We ran HSEsol on Pd2TiZrSi2 [No. 160] and found that its calculated min. direct gap is 1.674 eV. When PbSeS [No. 10] is calculated with DFT-HSE06, the calculated min. direct gap is 1.245 eV. We ran DFT-HSE06 on BaSrNI [No. 187] and found that its calculated min. direct gap is 2.424 eV. Experiment gives unstrained BiO2 (monoclinic, C2/c) an optical gap of 2.0 eV (powder, UV-Vis diffuse reflectance). We ran optB86b-vdW on BiO2 [No. 15] (+1% axial strain in the [001] direction) and found that its calculated min. direct gap is 1.391 eV. When AlGa2BAs4 [No. 156] (in the unit cell of Ga2AlBP4) is calculated with DFT (LDA), the calculated min. direct gap is 0.218 eV. When CdHg5S2Se4 [P1] is calculated with CAM-B3LYP, the calculated min. direct gap is 2.467 eV. We ran LC-ωPBE on Pb3Pt4Ti4Si [No. 25] and found that its calculated min. direct gap is 5.089 eV. When MoSr3O6 [No. 12] (under 10 GPa pressure) is calculated with DFT-r2SCAN, the calculated min. direct gap is 2.972 eV. When ZnSe (F-43m) is measured, the band gap is 2.7 eV (bulk). We ran DFT-HSE06 on ZnSe [No. 160] and found that its calculated min. direct gap is 2.369 eV. When BiAuCs2 [No. 63] ((001) biaxial strain, ε_∥ = +3%, ε_⊥ = 0) is calculated with DFT-HSE06, the calculated min. direct gap is 1.140 eV, the E_strained − E_unstrained is 7.072 meV atom⁻¹ and the mean biaxial stress (tension positive) is 0.760 GPa. When ZnSiP2 (I-42d) at ambient pressure is measured, the smallest direct gap is 2.96 eV (298 K). We ran mBJ on chalcopyrite-type ZnSiP2 (under 2.5 GPa pressure) and found that its calculated min. direct gap is 1.991 eV. When CsK2ScP2O8 [P-3m1] (-1.2% uniaxial strain along [11-20]) is calculated with HSEsol, the calculated min. direct gap is 6.461 eV, the E_strained − E_unstrained is 0.887 meV atom⁻¹ and the tension-positive uniaxial stress is -1.635 GPa. When ZnCd2MgS4 [No. 111] (in the unit cell of MgCd2ZnSe4) is calculated with revM11, the calculated min. direct gap is 6.951 eV. When Ca5B3O9F [No. 8] (under 8 GPa pressure) is calculated with DFT-HSE06, the calculated min. direct gap is 6.476 eV. We ran DD-RSH-CAM on N2O [No. 62] (under 4 GPa pressure) and found that its calculated min. direct gap is 10.58 eV. We ran HSE06+D3 on S [No. 154] ((11-20)-plane biaxial strain: +4.5%) and found that its calculated min. direct gap is 3.069 eV, its harmonic mean of the directional hole effective masses is 1.450 m₀, its E_strained − E_unstrained is 22.33 meV atom⁻¹ and its mean biaxial stress (tension positive) is 2.907 GPa.